DFT results

According to r²SCAN+rVV10, orthorhombic SrLa₂Te₄ (Cmcm) has a bulk modulus of 41 GPa.
At the DFT (PBEsol) level, monoclinic RbSbF₄ (C2) shows a bulk modulus of 18 GPa.
At the DFT (r2SCAN) level, hexagonal GdCuSn (P6₃mc) shows a bulk modulus of 82 GPa.
At the DFT (r2SCAN) level, tetragonal SrMg₂IrZn (P4/mmm) shows a bulk modulus of 60 GPa.